Computed values

DFT (r2SCAN) predicts that Sc8Cu2Au (C2/m) has a principal component of the electric field gradient at the copper site of -2.71 ×10²¹ V/m², a magnitude of e²qQ/h at the Cu site of 14.4 MHz and a highest Cu NQR frequency of 7.86 MHz.
DFT (r2SCAN) gives AlLi2CsO3 (Ama2, orthorhombic) a density of 4.02 g/cc, an energy above the convex hull of competing phases of 60 meV atom⁻¹ and a cohesion energy of 4.65 eV per atom.
PBEsol+DMFT gives BiTiO3 (Pm-3m, cubic) a largest long-lived d-shell local moment in the paramagnetic state of 0.043 Bohr magnetons, a largest instantaneous d-shell moment m_inst of 1.095 Bohr magnetons and a quasiparticle mass enhancement of 1.014.
hybrid DFT (HSE06) gives FeMn4Ta5 (P4/mmm, tetragonal) a DOS near EF (about ±0.2 eV) of 0.198 states/eV per atom, a DOS spin polarization near EF of 9.15 % and a largest on-site spin moment of 2.126 Bohr magnetons.